First-principles data

Within r2SCAN, matlockite-type LaOCl is found to have a calculated dE_g^dir/d ln V of 2.00 eV and a K of 75.1 GPa.
rhombohedral Ba$_2$LaBiO$_6$ in R$\bar{3}$ was studied in r2SCAN, where its calculated dE_g^dir/d ln V equals -7.02 eV and its K equals 114 GPa.
Within r²SCAN+rVV10, orthorhombic GaAlS$_3$ in Cmc2$_1$ is found to have a calculated dE_g^dir/d ln V of 3.23 eV and a K of 36.4 GPa.
GeIr2Se5 in P2/m was studied in r²SCAN+rVV10, where its calculated dE_g^dir/d ln V equals 3.18 eV and its K equals 39.4 GPa.